{"compound": "Pm-3m HfIr3(111) on P63/mmc InGaO3(0001)", "method": "r2SCAN+rVV10", "shortest distance across [Å]": 2.07, "interface dipole [eV]": -0.62}
{"compound": "BaZn2", "space_group": "P6/mmm", "method": "PBEsol", "formation energy [eV/atom]": -0.2}